Computed values

AlPO$_{4}$ (P2$_{1}$/c, #14) by r2SCAN => unit cell volume 338.2 Å³, number of atoms in the cell 24, volume per atom 14.09 Å³
SiP (R3m, #160) by rVV10 => cell volume V (hexagonal axes, 12 atoms) 250.9 Å³
MnFe$_{3}$Ni (R3m, #160) by MACE-MPA-0 (machine-learned potential) => unit cell volume (hexagonal axes) 168.4 Å³, number of formula units Z 3
MgCdSn$_{2}$O$_{4}$ (Amm2, #38) by MACE-MPA-0 (machine-learned potential) (remark: doubtful: it relaxed to a cell whose proportions differ from the given one's by over 8%) => unit cell volume 271.7 Å³, number of atoms in the cell 16